Compound; Symmetry; System; Theory; Remark; Result
Te1 Y1; P4/nmm; keeping the ScTe lattice; DFT-PBEsol; -; "density of states within about 0.2 eV of the Fermi level 0.453 states/eV per atom; mean Fermi velocity 5.868 10⁵ m/s; Drude plasma energy (mean over directions) 4.273 eV; Drude plasma energy (in the basal plane) 4.840 eV; Drude plasma energy (along c) 2.814 eV; resistivity times mean free path, ρλ (mean over directions) 16.95 10⁻¹⁶ Ω m²"
Sn2 V1; P6422; -; vdW-DF-cx; -; "density of states within about 0.2 eV of the Fermi level 0.733 states/eV per atom; spin polarisation near the Fermi level 28.62 %; largest spin moment on one atom 0.478 μB"
SrHgIn2Ge; I4mm; -; MS2; doubtful; density of states within about 0.2 eV of the Fermi level 0.319 states/eV per atom
Ge2 Ni1 Pt1 Si2; R-3m; under uniaxial strain of +1.2% in the [0001] direction; DFT (LDA); -; density of states within about 0.2 eV of the Fermi level 0.341 states/eV per atom